{"formula": "La2Ga2Te", "sg": "R-3m", "xc": "r2SCAN+rVV10", "imaginary part of the interband dielectric function at 0.5 eV": 18, "imaginary part of the interband dielectric function at 0.75 eV": 16, "imaginary part of the interband dielectric function at 1 eV": 11, "imaginary part of the interband dielectric function at 1.25 eV": 16, "imaginary part of the interband dielectric function at 1.5 eV": 16, "imaginary part of the interband dielectric function at 2 eV": 22}
{"formula": "Ag2InCl5", "sg": "Cmcm", "xc": "PBEsol", "hole effective mass (harmonic mean over directions) [mₑ]": 1.266}
{"formula": "MgCl2·12H2O", "sg": "P2_1/c", "xc": "HSE06", "computed electronic band gap [eV]": 6.93}
{"formula": "VP5O15", "sg": "P2_1/m", "xc": "r2SCAN+rVV10", "occupation n_3d per V atom": 2.9, "mean energy of the filled vanadium 3d states measured from the Fermi level [eV]": -4.04, "occupation n_3p per P atom": 1.0, "mean energy of the filled phosphorus 3p states measured from the Fermi level [eV]": -6.48, "occupation n_2p per O atom": 4.8, "mean energy of the filled oxygen 2p states measured from the Fermi level [eV]": -4.09}
{"formula": "AgCu2AsTe4", "sg": "I-42m", "xc": "r2SCAN+rVV10", "average phonon frequency of the Ag atoms [1/cm]": 84, "average phonon frequency of the Cu atoms [1/cm]": 134, "average phonon frequency of the As atoms [1/cm]": 162, "average phonon frequency of the Te atoms [1/cm]": 109}
{"formula": "Ga27As26N", "sg": "P1", "case": "(10-1) surface, ending in Ga9As8N over Ga, from the bulk band edges", "xc": "r2SCAN", "VBM depth below vacuum [eV]": 5.05}
{"formula": "Y3RhPt2", "sg": "Cmmm", "xc": "r2SCAN", "occupation n_4d per Y atom": 2.0, "mean energy of the filled yttrium 4d states measured from the Fermi level [eV]": -2.92, "occupation n_4d per Rh atom": 8.5, "mean energy of the filled rhodium 4d states measured from the Fermi level [eV]": -2.34, "occupation n_5d per Pt atom": 9.0, "mean energy of the filled platinum 5d states measured from the Fermi level [eV]": -3.56}
{"formula": "DyCu2InO4", "sg": "P-3m1", "xc": "r2SCAN", "remark": "4f levels left out", "distance to the convex hull [meV per atom]": 42, "ρ [g/cm³]": 6.69}
{"formula": "ordered Ba0.2Sr0.8S", "sg": "Immm", "case": "electrons as charge carriers", "xc": "HSE06 + spin-orbit coupling", "(PF/τ)_max (300 K) [×10¹⁰ W/(m K² s)]": 9.3, "(PF/τ)_max (600 K) [×10¹⁰ W/(m K² s)]": 25, "(PF/τ)_max (900 K) [×10¹⁰ W/(m K² s)]": 48}
{"formula": "Cs3Cr2I9", "sg": "R-3c", "xc": "r2SCAN+U+rVV10", "effective mass of holes in the a–b plane [mₑ]": 0.94, "mh* (∥ c) [mₑ]": 1.6}
{"formula": "C15H14O5", "sg": "P2_1", "xc": "r2SCAN+rVV10", "C–H nearest-neighbor distance [angstrom]": 1.08, "C–O nearest-neighbor distance [angstrom]": 1.21, "dNN(C–C) [angstrom]": 1.34}
{"formula": "ScAsS4", "sg": "P-1", "xc": "LDA", "mean atomic volume [Å³ per atom]": 20.9}